Compound  Space group  System  Theory  Result
C11H18Cl3N3O3  Pc  -  r2SCAN+rVV10 shifted to the HSE06 gap  refractive index extrapolated to infinite wavelength 1.63; high-frequency dielectric constant ε∞ 2.67; refractive index at a wavelength of 589 nm 1.65; optical anisotropy Δn in the long-wavelength limit 0.115; birefringence at 589 nm 0.123; Abbe number Vd 52
calcium nickel aluminum oxide Ca2NiAlO5  Ima2  -  DFT-r2SCAN  ΔHf -2.67 eV/atom
SrTeO3  C2  -  DFT-r2SCAN  elastic constant C44 18.9 GPa; elastic constant C55 15.9 GPa; elastic constant C66 21.1 GPa; elastic constant C15 2.1 GPa; elastic constant C25 -2.1 GPa; elastic constant C35 3.2 GPa
Cu4GeP8  I41/a  -  DFT-r2SCAN  in-plane (ab) hole effective mass 0.95 m_0; hole effective mass along c 0.89 m_0
Co(BrO4)2·6H2O  P-3m1  -  r2SCAN+rVV10  convex hull distance ΔE_hull 160 meV/atom; atomization energy per atom 3.26 eV/atom; density 2.70 g/cc
O1-NiO2  P-3m1  interstitial Ni, in equilibrium with the phases into which the crystal would decompose  r2SCAN+rVV10 with HSE06 band edges  E_form (EF at midgap) -0.05 eV
low quartz (SiO2)  -  Hf incorporated on the Si sublattice next to Zr incorporated on the Si sublattice  DFT-HSE06  (+1/0) thermodynamic transition level above the valence band edge 0.67 eV; (+1/0) thermodynamic transition level below the conduction band edge 7.11 eV; (0/-1) thermodynamic transition level above the valence band edge 7.01 eV; (0/-1) thermodynamic transition level below the conduction band edge 0.77 eV
AlPS2Se2  P1  -  DFT-PBEsol  lowest zone-center optical phonon frequency (negative if imaginary) 69.70 cm^-1; direction-averaged optical dielectric constant 6.332; static refractive index n(0) averaged over directions 2.516